With DFT-HSE06, we obtain for CaYTiPt2 (I-4m2) a conventional cell volume of 229.4 Å³, a number of formula units Z of 2 and a volume per atom of 22.94 Å³.
Calculations on HfZrMo₄ (F-43m, No. 216) with DFT-r2SCAN yield a unit cell volume of 434.4 Å³ and a number of atoms in the cell of 24.
Calculations on NbVC (P3m1, No. 156) with MACE-MPA-0 (machine-learned potential) yield a conventional cell volume of 37.76 Å³ and a number of atoms in the cell of 3.
Calculations on Sr₂HfZrO₆ (P4/mmm, No. 123) with SevenNet-l3i5 (machine-learned potential) yield a unit cell volume (10 atoms) of 144.9 Å³.
Calculations on CoVS₃ (P2₁/m, No. 11) with MACE-MPA-0 (machine-learned potential) yield a unit cell volume of 154.3 Å³ and a number of formula units Z of 2.
Calculations on CdCr₂GeO₆ (R3, No. 146) with SevenNet-0 (machine-learned potential) yield a volume of the unit cell (hexagonal axes) of 326.7 Å³ and a number of atoms in the cell of 30.
With r2SCAN+rVV10, we obtain for MoBr₃ (P-62m, No. 189) a unit cell volume (Z = 2) of 227.0 Å³ and a volume per atom of 28.38 Å³.
Calculations on Ca₂HfTiO₆ (I4/m, No. 87) with vdW-DF2 yield a conventional cell volume of 255.2 Å³ and a number of formula units Z of 2.
With DFT-PBEsol, we obtain for Sr₂ZrTiN₄ (P4mm, No. 99) a unit-cell volume of 123.1 Å³ and a number of atoms in the cell of 8.
With r2SCAN+U, we obtain for FeTaNbO₆ (P4₂nm, No. 102) a cell volume V of 209.3 Å³ and a number of formula units Z of 2.
With DFT-r2SCAN, we obtain for La3Ni4Ge2 (C2/m) a unit cell volume of 369.5 Å³, a number of atoms in the cell of 18 and a volume per atom of 20.53 Å³.
Calculations on Sc₃As₅O₁₂ (I-43m, No. 217) with DFT-r2SCAN yield a unit cell volume of 1039 Å³ and a number of atoms in the cell of 80.
With DFT-r2SCAN, we obtain for Nd₃SbO₇ (Cmcm, No. 63) a unit cell volume (Z = 4) of 632.7 Å³.
Calculations on HfFeRh2 (Fm-3m) with DFT-r2SCAN yield a cell volume (16 atoms) of 243.0 Å³.
Calculations on CaPdAs (P-6m2, No. 187) with DFT-r2SCAN yield a unit cell volume of 63.65 Å³ and a number of atoms in the cell of 3.
With DFT-PBEsol, we obtain for Ta₆SnSb (Pm-3, No. 200) a unit cell volume of 144.9 Å³ and a number of formula units Z of 1.
Calculations on InAl₅N₄P₂ (P3m1, No. 156) with DFT-r2SCAN yield a conventional cell volume of 166.8 Å³ and a number of formula units Z of 1.
Calculations on VO2 (P-1) with r2SCAN+U yield a cell volume of 141.0 Å³ and a number of formula units Z of 4.
With r2SCAN+rVV10, we obtain for Ti2Se5 (P21/m) a volume of the conventional unit cell (Z = 4) of 617.4 Å³.
With DFT-r2SCAN, we obtain for RuPd₂Ni₃GeSi₂ (Amm2, No. 38) a conventional cell volume (Z = 2) of 226.9 Å³ and a volume per atom of 12.60 Å³.
Calculations on Be4SeS3 (P-43m) with DFT-PBEsol yield a volume of the conventional unit cell (8 atoms) of 118.7 Å³.
Calculations on Re₇Ir (P-6m2, No. 187) with DFT-r2SCAN yield a unit cell volume of 116.6 Å³, a number of atoms in the cell of 8 and a volume per atom of 14.58 Å³.
Calculations on TiMo (P4/mmm) with revTPSS yield a volume of the unit cell (Z = 1) of 31.94 Å³ and a volume per atom of 15.97 Å³.
Calculations on CSi₇ (Pm, No. 6) with DFT-PBEsol yield a cell volume (8 atoms) of 137.2 Å³ and a volume per atom of 17.15 Å³.